DFT results

- rhombohedral LiTaO₃ (112̄0) on top of rhombohedral LaAlO₃ (112̄0): r²SCAN+rVV10 with HSE06 band edges Ev(LiTaO₃) - Ev(LaAlO₃) -0.44 eV, Ec(LiTaO₃) - Ec(LaAlO₃) -0.44 eV
- trigonal Rb₂PtC₂ (101̄0) on top of cubic Si (110), lattice match 3: r²SCAN+rVV10 with HSE06 band edges Ev(Rb₂PtC₂) - Ev(Si) 0.415 eV, Ec(Rb₂PtC₂) - Ec(Si) 0.787 eV
- cubic Bi₄Ge₃O₁₂ (100) on top of cubic LiCl (100): r²SCAN+rVV10 with HSE06 band edges Ev(Bi₄Ge₃O₁₂) - Ev(LiCl) 0.10 eV
- F-43m ScPtSb(110) on Pnnm In4Te3(010): r²SCAN+rVV10 with HSE06 band edges Ev(ScPtSb) - Ev(In₄Te₃) 0.74 eV, Ec(ScPtSb) - Ec(In₄Te₃) 1.05 eV
- C2/c Y2GeO5(110) on P42/nmc HfO2(001): r²SCAN+rVV10 with HSE06 band edges Ev(Y₂GeO₅) - Ev(HfO₂) 0.317 eV, Ec(Y₂GeO₅) - Ec(HfO₂) -0.126 eV
- tetragonal Ga₂Te₅ (101) on top of orthorhombic BaCu₂Se₂ (100): r²SCAN+rVV10 with HSE06 band edges Ev(Ga₂Te₅) - Ev(BaCu₂Se₂) -0.37 eV, Ec(Ga₂Te₅) - Ec(BaCu₂Se₂) -0.57 eV
- cubic CdF₂ (110) on top of cubic SrTiO₃ (110), lattice match 2: r²SCAN+rVV10 with HSE06 band edges Ev(CdF₂) - Ev(SrTiO₃) -3.06 eV, Ec(CdF₂) - Ec(SrTiO₃) -1.17 eV
- Pmc21 AlInN2(010) [wurtzite (10-10)] on I4/mmm Tb2O2Te(101): r²SCAN+rVV10 with HSE06 band edges (remark: 4f levels left out) Ev(AlInN₂) - Ev(Tb₂O₂Te) -1.64 eV, Ec(AlInN₂) - Ec(Tb₂O₂Te) -0.888 eV
- tetragonal CdZnTe₂ (001) [zincblende (100)] on top of cubic Li₂Se (110): r²SCAN+rVV10 with HSE06 band edges Ev(CdZnTe₂) - Ev(Li₂Se) 1.38 eV, Ec(CdZnTe₂) - Ec(Li₂Se) -0.76 eV
- monoclinic Y₂SiO₅ (201̄) on top of orthorhombic Ag₂SiO₃ (011): r²SCAN+rVV10 with HSE06 band edges Ev(Y₂SiO₅) - Ev(Ag₂SiO₃) -1.19 eV, Ec(Y₂SiO₅) - Ec(Ag₂SiO₃) 3.35 eV
- I-42d MgGeAs2(001) on I4/mmm Ba4Sb2O(001): r²SCAN+rVV10 with HSE06 band edges Ev(MgGeAs₂) - Ev(Ba₄Sb₂O) -0.42 eV, Ec(MgGeAs₂) - Ec(Ba₄Sb₂O) 0.14 eV
- cubic InSb (110) on top of tetragonal AlInAs₂ (112) [zincblende (110)]: r²SCAN+rVV10 with HSE06 band edges Ev(InSb) - Ev(AlInAs₂) 0.420 eV